First-principles data

GGA-PBEsol run on rhombohedral Y3ScO6 in R-3, Ge_Sc (site 1 of 2), on 1 of 4 sublattice sites finished: substitution energy = 6.63 eV
derived from the RPA on the spins' coupling (on r2SCAN+U's orbitals) run on monoclinic Fe2OCl4 in C2/m finished: RPA stabilization energy of the lowest antiferro- or ferrimagnetic order over FM = 232 meV per magnetic atom
r2SCAN+rVV10 run on tetragonal AgIn2PSe2 in I-4m2, (0 0 1) slab finished: E_surf = 0.33 J/m^2
r2SCAN+U run on monoclinic MnPd2F8 in C2/c finished: Pugh's ratio B/G = 2.10, speed of longitudinal sound waves = 3.27 km/s, shear sound velocity = 1.76 km/s, Debye-averaged speed of sound = 1.97 km/s, characteristic Debye temperature Θ = 244 K, minimum phonon thermal conductivity = 0.66 W m-1 K-1